Compound  Space group  Theory  Remark  Bulk-to-shear modulus ratio  Speed of sound (longitudinal) [km/s]  Transverse wave speed c_T [km/s]  Average speed of sound [km/s]  T_D [K]  Minimum phonon thermal conductivity [W m⁻¹ K⁻¹]  expt.
Mg3In4Al  I4/mmm  r²SCAN  metallic, and in good metals electrons carry most of the heat  3.25  3.63  1.70  1.91  202  0.49  -
Sn2TeSe  R3m  r2SCAN+rVV10  -  2.17  2.60  1.39  1.55  147  0.30  -
FeGeO  Amm2  r²SCAN  metallic, and in good metals electrons carry most of the heat  2.53  4.83  2.45  2.75  347  0.97  -
Y2IrO6  P21/c  r²SCAN  -  1.70  4.28  2.46  2.73  345  0.92  -
Sr3Ag3Zn8  Immm  r²SCAN  metallic, and in good metals electrons carry most of the heat  2.51  3.64  1.85  2.08  226  0.55  -
ZnCoO(PO4)  P-1  r2SCAN+U  -  2.01  6.56  3.58  4.00  538  1.6  -
ScTa3Fe8  R3m  r²SCAN  metallic, and in good metals electrons carry most of the heat  1.76  5.43  3.08  3.43  427  1.1  -
HoAgTe2  P-421m  r2SCAN+rVV10  -  2.03  3.27  1.78  1.99  193  0.40  -
Rb4YbI6  R-3c  r2SCAN+rVV10  -  1.70  2.33  1.34  1.49  125  0.22  -
CuTa2O6  P-1  r²SCAN  -  1.95  4.97  2.74  3.05  393  1.1  -
T′-La2CuO4  I4/mmm  r²SCAN  -  2.14  5.81  3.11  3.48  426  1.1  La2CuO4 (Cmce): longitudinal speed of sound 5.04 km/s (dense ceramic), transverse speed of sound 2.84 km/s (ceramic), Debye temperature 460 K (calorimetric, nominal oxygen content, low-temperature specific heat)
VS2  P63mc  r2SCAN+rVV10  -  1.62  4.94  2.87  3.19  365  0.88  -
NaAgSe  P4/nmm  r²SCAN  -  2.13  3.50  1.88  2.10  224  0.52  -
CoB2O4  C2/c  r2SCAN+U  -  1.87  8.76  4.89  5.45  815  2.6  -
ScNi2Zn4  I4/mmm  r²SCAN  metallic, and in good metals electrons carry most of the heat  2.33  5.24  2.74  3.06  382  1.0  -
CrTa2O6  P21/c  r2SCAN+U  -  2.07  5.88  3.19  3.56  467  1.3  -
Tm8CoIn3  P63mc  r²SCAN  metallic, and in good metals electrons carry most of the heat  1.63  3.39  1.97  2.19  221  0.47  -
Pt7InSi2  I4/mmm  r²SCAN  metallic, and in good metals electrons carry most of the heat  3.21  4.41  2.07  2.33  277  0.76  -
Zr2FeAl3  R-3m  r²SCAN  metallic, and in good metals electrons carry most of the heat  1.43  6.75  4.06  4.49  520  1.3  -
Mg2CuSn  P21/m  r²SCAN  metallic, and in good metals electrons carry most of the heat  2.28  4.39  2.31  2.58  285  0.69  -
Ca2PdGa6  P-3m1  r²SCAN  metallic, and in good metals electrons carry most of the heat  2.65  4.24  2.12  2.38  266  0.66  -
SrLa2Au  P4mm  r²SCAN  metallic, and in good metals electrons carry most of the heat  1.63  2.67  1.55  1.72  156  0.30  -
YCrFe11  Imm2  r²SCAN  metallic, and in good metals electrons carry most of the heat  1.78  5.74  3.25  3.61  454  1.2  -
SrMgCu10  Pmmm  r²SCAN  metallic, and in good metals electrons carry most of the heat  2.42  4.78  2.47  2.76  337  0.91  -
Sr2FeAsO6  Fm-3m  r2SCAN+U  -  1.58  7.47  4.37  4.85  641  1.8  -
Zr2FeNiSb2  R3m  r²SCAN  -  1.72  5.58  3.20  3.55  397  0.94  -
Sc6Cu5Si  Cmmm  r²SCAN  metallic, and in good metals electrons carry most of the heat  2.01  5.65  3.09  3.45  399  0.99  -
Pb2CoTeO6  R-3  r2SCAN+U  -  5.22  4.40  1.72  1.95  247  0.79  -
ScAuZn  P-62m  r²SCAN  metallic, and in good metals electrons carry most of the heat  3.28  4.01  1.87  2.10  239  0.63  -
MgZr3Co4  R-3m  r²SCAN  metallic, and in good metals electrons carry most of the heat  1.76  5.65  3.21  3.57  425  1.1  -
AgZnIn10S16  P-4m2  r²SCAN  metallic, and in good metals electrons carry most of the heat  3.33  4.51  2.09  2.35  246  0.60  -
Nb2Mo3  P4/mmm  r²SCAN  metallic, and in good metals electrons carry most of the heat  2.65  6.07  3.04  3.41  399  1.0  Nb0.4Mo0.6 (alloy, bcc, Im-3m): Debye temperature 429.4 K (calorimetric)